Calculations on SnO (space group Pmn2₁, #31) with rev-vdW-DF2 yield a cell volume V of 76.18 Å³ and a number of atoms in the cell of 4.